Simulation summary

1. AgSbS2 (space group C2): rev-vdW-DF2 unit-cell volume (Z = 4) 347.8 Å³